According to r2SCAN+rVV10 with HSE06 band edges, a rhenium-for-tungsten substitution in WMoSe2S2 (P-6m2) has a luminescence band width at 300 K for capture of a hole by the defect with charge 0 of 0.24 eV.

According to r2SCAN with HSE06 band edges, Si (100) with an IrSn overlayer (remark: this method failed its lab check) has an electron injection barrier of 0.62 eV and a hole injection barrier of 0.50 eV.

According to Boltzmann equation in the hybrid HSE06, with Sr's mass set to 24.3, SrZn7O8 (P3m1) (temperature: 300, mass of: Sr, mass: 24.3) has an orientationally averaged κph at T = 300 K from the BTE with HSE06 force constants and an artificial mass for one element of 11.37 W/m·K, a largest principal value of the HSE06 BTE lattice thermal conductivity tensor at 300 K after mass substitution on one element of 11.62 W/m·K, a HSE06 Boltzmann-transport lattice thermal conductivity κl along the poorest-conducting direction at 300 K after mass substitution on one element of 10.86 W/m·K, a lattice thermal conductivity anisotropy ratio κ_max/κ_min at 300 K (BTE, HSE06, one element's mass changed) of 1.07, an average isotopically pure lattice thermal conductivity at 300 K (BTE, HSE06, atomic mass of one element changed) of 11.80 W/m·K and a phonon ⟨Γ/ω⟩ at 300 K (HSE06, BTE, modified mass for one element) of 1.70 %.

At the r2SCAN meta-GGA level, ScRhAu2 (P4/mmm) shows a formation energy of -0.7 eV atom⁻¹.

At the r2SCAN meta-GGA level, chalcopyrite CuGaSe2 shows a wavenumber of the lowest-lying optical phonon at the Brillouin zone centre (negative if imaginary) of 65.48 1/cm.

At the r2SCAN meta-GGA level, LuFe2Si2 (I4/mmm) shows an average QTAIM atomic volume of Lu of 13.9 Å3, an average QTAIM atomic volume of Fe of 13.0 Å3 and an average QTAIM atomic volume of Si of 17.5 Å3.

At the r2SCAN meta-GGA level, MgPt2Cu (P4/mmm) shows a bulk elastic modulus of 173 GPa.

According to HSE06 hybrid DFT, CaEuB12O8N8 (C2) has a calculated lowest direct bandgap of 2.55 eV, a density ρ of 2.98 g cm⁻³ and an energy above the lowest-energy combination of other phases of 24 meV per atom.

At the HSEsol level, the (010) face of InSb3Se6 (P21/m) (d_slab = 4.1 Å) shows a surface ionization energy of 5.6 eV.

According to HSE06 hybrid DFT, the (100) face of SrInAlTe4 (P4/nbm) (d_slab = 4.1 Å) has a mean nearest-neighbour distance of 2.775 Å, a separation of the film's two opposite outermost atomic planes of 2.770 Å and a separation of the closest pair of atoms of 2.642 Å.

At the MACE-MPA-0 (machine-learned potential) level, V3SnO8 (Immm) shows a bulk elastic modulus of 222 GPa.

According to r2SCAN+rVV10, RbLiLa2Se4 (Cmcm) has an electron DOS effective mass of 0.86 m₀, an effective density of states in the conduction band at 300 K of 2e+19 per cm³, an energy of the next conduction band above the lowest one of 0.00 eV, a hole effective mass of 1.4 m₀, a m*_DOS,h of 3.1 m₀ and an effective valence band density of states (300 K) of 1.4e+20 per cm³.

According to r2SCAN meta-GGA, CeFeSi2 (P-1) has an elastic constant C11 of 210 GPa, an elastic constant C12 of 45.2 GPa, an elastic constant C13 of 43.6 GPa, an elastic constant C22 of 203 GPa, an elastic constant C23 of 29.6 GPa and an elastic constant C33 of 168 GPa.

At the LDA+U level, C4Cl3CoO4Ge (R3) (on the lattice of C4Cl3CoO4Sn) shows a me* of 3.66 m₀.

At the HSE06 hybrid DFT level, antimony on the aluminum site in Al2SbAs (P-4m2) shows a double donor level (2+/+) above Ev of 0.61 eV, a double donor level (2+/+) below Ec of 0.77 eV, a donor level (+/0) above Ev of 1.02 eV and a donor level (+/0) below Ec of 0.36 eV.

According to HSE06 with spin–orbit coupling, free holes in SrCuScSeS2 (Cmcm) has a peak relaxation-time-normalized power factor at 300 K of 8.5 ×10¹⁰ W/(m K² s), a peak relaxation-time-normalized power factor at 600 K of 25 ×10¹⁰ W/(m K² s) and a peak relaxation-time-normalized power factor at 900 K of 39 ×10¹⁰ W/(m K² s).